Calculated properties

CoScTe in F-43m by derived from AMSET without the carriers' screening of phonons (r²SCAN's bands fitted to HSE06's, with spin-orbit coupling), and from the phonons' Boltzmann equation (r²SCAN) => peak p-type ZT at 600 K with the lattice thermal conductivity scaled from 300 K 0.238
Au4SiO4 in P42/n by derived from AMSET without the carriers' screening of phonons (r²SCAN's bands fitted to HSE06's, with spin-orbit coupling), and from the phonons' Boltzmann equation (r²SCAN) => peak p-type ZT at 600 K with the lattice thermal conductivity scaled from 300 K 0.36
HgZn2Te3 in Cc by derived from AMSET without the carriers' screening of phonons (r²SCAN's bands fitted to HSE06's, with spin-orbit coupling), and from the phonons' Boltzmann equation (r²SCAN) => peak p-type ZT at 600 K with the lattice thermal conductivity scaled from 300 K 0.595